Computed values

HSE06 predicts that AuFe4Ta (space group F-43m, cubic) (remark: doubtful) has a frequency of the lowest Γ-point optical mode (negative values denote imaginary frequencies) of 107.4 1/cm. r2SCAN predicts that Ga2Rh3Sc (space group Cmmm, orthorhombic) has a ρλ along the worst axis of 32.9 ×10⁻¹⁶ Ω m². r2SCAN predicts that CoGe2IrLa (space group I-4m2, tetragonal) has a ρλ along the worst axis of 19.6 ×10⁻¹⁶ Ω m². PET-OMAD-S (machine-learned potential) gives CaPdCuGa (space group R3m) a frequency of the lowest Γ-point optical mode (negative values denote imaginary frequencies) of 66.09 1/cm. HSE06 gives the (011) surface of NaGe3P3 (space group Pmc21) (ending in Na over P, from the bulk band edges) a conduction band minimum below the vacuum level of 3.06 eV. r2SCAN predicts that CrFeIr2 (space group Pmm2, orthorhombic) has a formation enthalpy of -0.19 eV/atom. SevenNet-0 (machine-learned potential) predicts that AsAu4Bi2Ca4P (space group P3m1, trigonal) has a second-order elastic constant C44 of 19.19 GPa, a Poisson's ratio (Hill) of 0.394, a longitudinal sound speed in the polycrystalline material of 2.644 km s⁻¹, a shear sound speed (polycrystalline) of 1.104 km s⁻¹ and a Debye temperature derived from elastic moduli of 128.3 K. r²SCAN+rVV10 gives vacancy-ordered double perovskite Cs2I6Pd a spectral reflectance R(λ) at 450 nm of 17 %, a spectral reflectance R(λ) at 550 nm of 7 %, a spectral reflectance R(λ) at 633 nm of 15 % and a spectral reflectance R(λ) at 650 nm of 23 %.